DFT results

Q: What does r2SCAN meta-GGA give for V2NiSi in P4/mmm?
A: The heat of formation is -0.5 eV atom⁻¹.

Task: estimate the r2SCAN+rVV10 result for C11H8Br3O7Re in P-1.
Answer: heat of formation -0.5 eV atom⁻¹

Task: estimate the r2SCAN meta-GGA result for CaMo3P in P-6m2.
Answer: heat of formation 0.2 eV atom⁻¹

Task: estimate the r2SCAN meta-GGA result for Au4Cu in R-3m.
Answer: heat of formation 0.0 eV atom⁻¹